Calculated properties

## FeRu3Si2 (P4/mmm)
r²SCAN results
mean Bader charge on iron atoms: 0.61 e
mean Bader charge on ruthenium atoms: -0.74 e
mean Bader charge on silicon atoms: 0.81 e

## Mg2Au4Zn (C2/m)
r²SCAN results
mean Bader charge on magnesium atoms: 1.62 e
mean Bader charge on gold atoms: -0.94 e
mean Bader charge on zinc atoms: 0.51 e